DFT-r2SCAN run on BaAgI₂Br (C2) finished: unit-cell volume = 787.6 Å³, number of atoms in the cell = 20, volume per atom = 39.38 Å³
DFT-r2SCAN run on LiOH (P4/nmm) finished: conventional cell volume = 52.74 Å³, number of formula units Z = 2
DFT-PBEsol run on Nb₃Rh (Pm3̄n) finished: volume of the conventional unit cell (8 atoms) = 133.3 Å³
DFT-r2SCAN run on Nb4Ga2BC (P-31m) finished: conventional cell volume = 354.2 Å³, number of atoms in the cell = 24
rev-vdW-DF2 run on HgZn₃S₂Te₂ (R3m) finished: cell volume (hexagonal axes) = 616.1 Å³, number of atoms in the cell = 24
DFT-PBEsol run on HfZr₂O₆ (C2) finished: unit-cell volume = 447.3 Å³, number of formula units Z = 2
DFT-PBEsol run on CdAlPS (R3m) finished: cell volume V (hexagonal axes) = 266.6 Å³, number of atoms in the cell = 12, volume per atom = 22.22 Å³
r2SCAN+rVV10 run on CsAu5Ga8 (Cmmm) finished: cell volume (112 atoms) = 2373 Å³
r2SCAN+rVV10 run on MgCoTe₃ (P2₁) finished: conventional cell volume (80 atoms) = 2058 Å³
DFT-r2SCAN run on LiSi₈ (Imm2) finished: conventional cell volume (18 atoms) = 331.7 Å³
DFT-r2SCAN run on Zr₂NiIr (P2₁/m) finished: volume of the conventional unit cell (8 atoms) = 140.2 Å³, volume per atom = 17.53 Å³
r2SCAN+rVV10 run on Ag2HgSnTe2Se2 (P1) finished: unit cell volume = 242.7 Å³, number of atoms in the cell = 8
EAM (force field) run on Fe (Fm-3m) finished: volume of the conventional unit cell = 48.93 Å³, number of atoms in the cell = 4
PET-MAD-S 1.6+D3(BJ) (machine-learned potential) run on InScN₂ (P4̄m2) finished: unit cell volume = 59.86 Å³, number of formula units Z = 1, volume per atom = 14.96 Å³
DFT-PBE run on Sn₂Ge₅Si (P3m1) finished: volume of the unit cell = 215.9 Å³, number of formula units Z = 1
PET-OMat-S (machine-learned potential) run on TiFe₃Co₂ (Cmmm) finished: volume of the conventional unit cell (Z = 2) = 144.3 Å³